DFT results

Crystal & Symmetry & Method & Cv(50 K) [J/(mol K)] & Cv(100 K) [J/(mol K)] & Cv(200 K) [J/(mol K)] & Cv(298 K) [J/(mol K)] & Cv(600 K) [J/(mol K)] & Cv(1000 K) [J/(mol K)] \\
\hline
rhombohedral ErAl₃(BO₃)₄ (erbium aluminium borate) & R32 & r2SCAN meta-GGA & 22 & 80 & 204 & 290 & 412 & 462 \\
tetragonal CuGa₂AsS₂ & I4̄m2 & r2SCAN meta-GGA & 39.0 & 81.0 & 123.0 & 136.8 & 146.4 & 148.2 \\
tetragonal K₅CuPoO₂ & P4/mmm & r2SCAN+rVV10 & 90.9 & 156.6 & 195.3 & 207.9 & 219.6 & 222.3 \\
monoclinic Rb₂Hg₂PdCl₈ & C2/m & r2SCAN+rVV10 & 155 & 235 & 291 & 308 & 320 & 322 \\